DFT results

* orthorhombic La₂Cu₂O₅ in Pbam, Cu 2p level, reference: copper, in space group 225: r2SCAN (remark: Divalent Cu's line probably comes out about 2 eV too low, so even the shift's sign may be wrong) initial state part of the shift -0.22 eV